DFT results

At the DD-RSH-CAM with spin-orbit coupling level, orthorhombic Cd₅SeS₄ (#36) shows an offset of the lowest direct gap above the band gap calculated with DD-RSH-CAM of 0.00 eV.
At the DD-RSH-CAM with spin-orbit coupling level, tetragonal CaZrV₂O₈ (#119) shows an offset of the lowest direct gap above the band gap calculated with DD-RSH-CAM of 0.00 eV.
According to DD-RSH-CAM with spin-orbit coupling, orthorhombic MgSn₂O₃ (#62) has an offset of the lowest direct gap above the band gap calculated with DD-RSH-CAM of 0.44 eV.